Calculated properties

hexagonal Cr4AlSiC2 in P-6m2, no. 187 was studied in r2SCAN + SOC, where its magnetic anisotropy energy density equals 0.23 MJ/m³ and its magnetic anisotropy ΔE equals 0.031 meV per magnetic atom.
Within r2SCAN + SOC, tetragonal Zr4FePt in P4/mcc, no. 124 is found to have a magnetic anisotropy energy density of -0.67 MJ/m³ and a spin part of the magnetisation of 0.15 T.
VCu5Al2 in P4/mmm was studied in r2SCAN + SOC, where its magnetic anisotropy energy density equals -0.042 MJ/m³ and its magnetic anisotropy ΔE equals -0.027 meV per magnetic atom.
Na4Sc3CrO8 in R-3m was studied in r2SCAN + SOC, where its magnetic anisotropy energy density equals 0.058 MJ/m³ and its magnetic anisotropy ΔE equals 0.065 meV per magnetic atom.
Within r2SCAN + SOC, rhombohedral CoPt3O8 in R-3m, no. 166 is found to have a magnetic anisotropy energy density of 0.60 MJ/m³ and a magnetic anisotropy ΔE of 0.51 meV per magnetic atom.
Within r2SCAN + SOC, Ni5Ir3 in P4/mmm is found to have a magnetic anisotropy energy density of -0.31 MJ/m³, a magnetic anisotropy ΔE of -0.037 meV per magnetic atom and a spin part of the magnetisation of 0.46 T.
orthorhombic Zr2FeSi in Amm2, no. 38 was studied in r2SCAN + SOC, where its magnetic anisotropy energy density equals 0.29 MJ/m³ and its magnetic anisotropy ΔE equals 0.13 meV per magnetic atom.
Within r2SCAN + SOC, trigonal Sr3Mn2Cu2Sb4 in P-3m1, no. 164 is found to have a magnetic anisotropy energy density of -0.36 MJ/m³ and a magnetic anisotropy ΔE of -0.33 meV per magnetic atom.
Within r2SCAN + SOC, Ba3FeO4 in R-3c is found to have a magnetic anisotropy energy density of -0.74 MJ/m³ and a magnetic anisotropy ΔE of -0.69 meV per magnetic atom.
Within r2SCAN + SOC, tetragonal YFe4P2 in P42/mnm, no. 136 is found to have a magnetic anisotropy energy density of -0.090 MJ/m³, a magnetic anisotropy ΔE of -0.014 meV per magnetic atom and a spin part of the magnetisation of 1.24 T.
Within r2SCAN + SOC, orthorhombic NiVTe2 in Pmna, no. 53 is found to have a magnetic anisotropy energy density of 1.27 MJ/m³ and a magnetic anisotropy ΔE of 0.69 meV per magnetic atom.
Within r2SCAN + SOC, hexagonal Sc2Co3Pt in P63/mmc, no. 194 is found to have a magnetic anisotropy energy density of 2.34 MJ/m³, a magnetic anisotropy ΔE of 0.43 meV per magnetic atom, an anisotropy field Ba of 13 T, a magnetic hardness parameter κ of 3.72, a theoretical maximum energy product of 42 kJ/m³ and a spin part of the magnetisation of 0.46 T.
monoclinic Ni2CrSe6 in C2/m, no. 12 was studied in r2SCAN + SOC, where its magnetic anisotropy energy density equals 0.14 MJ/m³, its magnetic anisotropy ΔE equals 0.15 meV per magnetic atom and its spin part of the magnetisation equals 0.17 T.
Within r2SCAN + SOC, SrScNi10 in Pmmm is found to have a magnetic anisotropy energy density of 0.51 MJ/m³, a magnetic anisotropy ΔE of 0.051 meV per magnetic atom, an anisotropy field Ba of 4.1 T, a magnetic hardness parameter κ of 2.58, a theoretical maximum energy product of 19 kJ/m³ and a spin part of the magnetisation of 0.31 T.
Within r2SCAN + SOC, ScMn3C2 in Amm2 is found to have a magnetic anisotropy energy density of 0.71 MJ/m³, a magnetic anisotropy ΔE of 0.10 meV per magnetic atom, an anisotropy field Ba of 1.6 T, a magnetic hardness parameter κ of 0.83, a theoretical maximum energy product of 254 kJ/m³ and a spin part of the magnetisation of 1.13 T.
Within r2SCAN + SOC, rhombohedral Ba2MnB6O12 in R-3, no. 148 is found to have a magnetic anisotropy energy density of 0.011 MJ/m³, a magnetic anisotropy ΔE of 0.017 meV per magnetic atom and a spin part of the magnetisation of 0.24 T.
hexagonal Hf6MnP2 in P-62m, no. 189 was studied in r2SCAN + SOC, where its magnetic anisotropy energy density equals 1.50 MJ/m³ and its magnetic anisotropy ΔE equals 1.5 meV per magnetic atom.
tetragonal V5Mn4Pd in P4/mmm, no. 123 was studied in r2SCAN + SOC, where its magnetic anisotropy energy density equals -0.33 MJ/m³, its magnetic anisotropy ΔE equals -0.031 meV per magnetic atom and its spin part of the magnetisation equals 0.10 T.
VNi4Pd3 in I4/mmm was studied in r2SCAN + SOC, where its magnetic anisotropy energy density equals 0.15 MJ/m³ and its magnetic anisotropy ΔE equals 0.093 meV per magnetic atom.
Within r2SCAN + SOC, LiRuF6 in R-3 is found to have a magnetic anisotropy energy density of -0.24 MJ/m³ and a magnetic anisotropy ΔE of -0.15 meV per magnetic atom.
Within r2SCAN + SOC, hexagonal Mn4AuAlC2 in P-6m2, no. 187 is found to have a magnetic anisotropy energy density of -1.32 MJ/m³ and a magnetic anisotropy ΔE of -0.19 meV per magnetic atom.
Within r2SCAN + SOC, monoclinic Na3Cd2RuO6 in C2/m, no. 12 is found to have a magnetic anisotropy energy density of 0.28 MJ/m³ and a magnetic anisotropy ΔE of 0.26 meV per magnetic atom.
Within r2SCAN + SOC, hexagonal Sc3Zr3MnSb2 in P-62m, no. 189 is found to have a magnetic anisotropy energy density of -0.22 MJ/m³, a magnetic anisotropy ΔE of -0.27 meV per magnetic atom and a spin part of the magnetisation of 0.07 T.
Within r2SCAN + SOC, tetragonal Zr2FeIr3Si4 in P-4m2, no. 115 is found to have a magnetic anisotropy energy density of -5.29 MJ/m³ and a magnetic anisotropy ΔE of -5.1 meV per magnetic atom.